Crystal; Symmetry; Case; Method; Result
Sc2MnC2; C2/m; -; PET-OMat-S (machine-learned potential); lowest optical-branch frequency at the BZ center (negative for an imaginary mode) 171.4 cm⁻¹
BaCaS2O8; R-3; -; r2SCAN+D4; "lowest optical-branch frequency at the BZ center (negative for an imaginary mode) 91.75 cm⁻¹; direction-averaged optical dielectric constant 2.639; directionally averaged long-wavelength refractive index 1.625; signed birefringence (nε − nω) -0.024"
Ir2CuZn; P4mm; +1.5% uniaxial strain along [100]; HSE06; lowest optical-branch frequency at the BZ center (negative for an imaginary mode) 112.1 cm⁻¹
CoTi2O4; Fd-3m; -; MACE-MPA-0 (machine-learned potential); lowest optical-branch frequency at the BZ center (negative for an imaginary mode) 125.1 cm⁻¹